DFT results

[r2SCAN+rVV10 shifted to the HSE06 gap] orthorhombic ZnGdCsTe2Se (space group Cmcm): computed absorption onset relative to the band gap = 0.16 eV, threshold energy for direct absorption of 10 per micrometer = 2.64 eV, α_direct at λ = 589 nm = 0.034 per μm, ideal solar cell efficiency for a 0.5 μm thick absorber with direct absorption only = 16.6 %
[GFN1-xTB (tight binding)] HfTi4N5 (space group I4/mmm), +2.25% uniaxial strain along [110]: volume = 9 Å^3/atom
[r2SCAN+rVV10] hexagonal diamond silicon, substitutional Au (AuSi), 1 in every 48 substituted: ΔE_sub = 1.6 eV
[r2SCAN+rVV10] monoclinic Hf2MnNa2Se6 (space group C2/m): absolute value of the nuclear quadrupole coupling constant of manganese = 6.09 MHz, highest ν_NQR(Mn) = 1.81 MHz, electric field gradient Vzz at Hf = -2.76 ×10²¹ V/m², EFG asymmetry parameter η at the Hf site = 0.33, absolute value of the nuclear quadrupole coupling constant of hafnium = 225 MHz, highest ν_NQR(Hf) = 47.6 MHz
[r2SCAN+SOC] orthorhombic Mo3Nb2Ta (space group Cmmm): D(E) averaged from about 0.2 eV below to about 0.2 eV above EF = 0.588 states/eV per atom
[r2SCAN] TaPt7 (space group C2/m) (remark: metallic, and in good metals electrons carry most of the heat): bulk-to-shear modulus ratio = 2.94, longitudinal wave velocity = 4.38 km/s, shear sound velocity = 2.12 km/s, average elastic wave velocity vm = 2.38 km/s, characteristic Debye temperature Θ = 285 K, theoretical minimum κL = 0.77 W/m-K
[r2SCAN] tetragonal PdIrMg2 (space group P4/mmm): perceptual lightness L* = 84, a* = -1, CIE b* = 4, CIELAB chroma C* = 4
[r2SCAN+rVV10] trigonal NaKCsSb (space group P-3m1): volume = 41 Å^3/atom
[PBEsol] trigonal Al2InBAs4 (space group P3m1): formation energy = -0.1 eV/atom
[PET-OMat-S (machine-learned potential)] orthorhombic Sn2Au2CuAg (space group Immm), ε_[100] = -1%, uniaxial: volume = 20 Å^3/atom
[r2SCAN] monoclinic Bi2PbO4 (space group C2/m): volume = 18 Å^3/atom
[r2SCAN] hexagonal PdCa2Ge3 (space group P6/mmm), neutral Ca monovacancy (VCa), lattice site 1a (0 0 0), μ_Ca at the Ca-rich limit: unrelaxed defect formation energy = 3.58 eV, total magnetic moment change ΔM = 0.0 μ_B
[r2SCAN] Ca3Sn3O4 (space group R-3m): volume = 18 Å^3/atom
[r2SCAN+rVV10] monoclinic Ba3Se4I2 (space group C2/c): electron effective mass m* = 0.94 mₑ
[r2SCAN+U shifted to the HSE06 gap] hexagonal Mn4Sr3RaO12 (space group P-6m2): threshold energy for direct absorption of 1 per micrometer = 3.57 eV, computed absorption onset relative to the band gap = 0.11 eV, threshold energy for direct absorption of 10 per micrometer = 3.78 eV, α_direct at λ = 589 nm = 0.00 per μm, ideal solar cell efficiency for a 0.5 μm thick absorber with direct absorption only = 1.0 %
[r2SCAN] rhombohedral Zn4NiY (space group R3m): frequency of the lowest Γ-point optical mode (negative values denote imaginary frequencies) = 76.89 cm^-1
[Boltzmann equation in the hybrid HSE06] ScAsTe (space group Pnma): off-diagonal fraction κOD/κL at 300 K from phonon Boltzmann transport at the HSE06 level = 3.23 %, κL,max/κL,min at 300 K (HSE06, BTE) = 1.59, HSE06 lattice thermal conductivity along the least conductive direction at 300 K = 4.07 W/m-K, mean ratio of phonon linewidth to phonon frequency at 300 K from the Boltzmann equation with HSE06 force constants = 0.98 %, direction-averaged lattice thermal conductivity κ_lat at 300 K from the HSE06 phonon BTE = 5.13 W/m-K
[r2SCAN] B3 beryllium telluride: vibrational Helmholtz free energy at 50 K = 52 meV atom⁻¹, vibrational Helmholtz free energy at 100 K = 48 meV atom⁻¹, vibrational Helmholtz free energy at 200 K = 34 meV atom⁻¹, vibrational Helmholtz free energy at 298 K = 11 meV atom⁻¹, vibrational Helmholtz free energy at 600 K = -98 meV atom⁻¹, vibrational Helmholtz free energy at 1000 K = -300 meV atom⁻¹
[r2SCAN] orthorhombic ZnLa2O4 (space group Pnma): electric field gradient Vzz at Zn = 20.0 ×10²¹ V/m², EFG asymmetry parameter η at the Zn site = 0.23, absolute value of the nuclear quadrupole coupling constant of zinc = 59.0 MHz, highest ν_NQR(Zn) = 17.5 MHz
[HSE06] rhombohedral Mn2Li2NiO6 (space group R3) (remark: doubtful: it includes the strain energy of another functional's geometry): formation energy = -1.8 eV/atom
[r2SCAN] La5Si2 (space group C2/c): density ρ = 5.54 g/cm3
[HSE06] cubic W3FeV4 (space group Im-3m): formation energy = 0.0 eV/atom
[r2SCAN] SrSc2Pt3 (space group P4/mmm): ⟨V_Bader⟩(Sr) = 17.9 Å3, ⟨V_Bader⟩(Sc) = 10.0 Å3, ⟨V_Bader⟩(Pt) = 27.0 Å3
[r2SCAN] ZnBeS2 (space group Pca21): incompressibility = 87 GPa
[HSE06] LaTi(PO4)2 (space group C2): computed VBM–CBM gap = 3.4 eV
[r2SCAN+rVV10] Cs2Ho2HfTe6 (space group C2/m) (remark: 4f levels left out): distance to the convex hull = 12 meV atom⁻¹, density ρ = 5.89 g/cm3, energy of formation including the spin-orbit interaction = -1.444 eV/atom
[r2SCAN] tetragonal Al2Nb3 (space group P4/mbm): bulk resistivity times mean free path along the axis where the product is largest = 31.5 ×10⁻¹⁶ Ω m²
[GFN1-xTB (tight binding)] trigonal Pt2TiS2Se4 (space group P3m1), -1.5% (0001) biaxial strain (remark: doubtful: it relaxed to a cell whose proportions differ from the given one's by over 8%; without LO-TO splitting): highest optical phonon frequency at Γ = 275 cm^-1
[r2SCAN] Ba2CuIO6 (space group I4/mmm): total spin moment M_spin with spin–orbit coupling (SOC) = 0.14 μB per formula unit
[r2SCAN + spin-orbit coupling] SrAgAlF6 (space group P-31c), holes (remark: The holes are so heavy that they may hop rather than move in bands, which the calculation assumes): Seebeck coefficient S at T = 900 K and doping concentration 1e+18 cm⁻³ = 890 uV/K, Seebeck coefficient S at T = 900 K and doping concentration 1e+19 cm⁻³ = 692 uV/K, Seebeck coefficient S at T = 900 K and doping concentration 1e+20 cm⁻³ = 493 uV/K, Seebeck coefficient S at T = 900 K and doping concentration 1e+21 cm⁻³ = 293 uV/K
[r2SCAN+rVV10] rhombohedral PdRaCl6 (space group R-3m): formation energy = -1.5 eV/atom
[r2SCAN] orthorhombic FeReP (space group Pnma): incompressibility = 313 GPa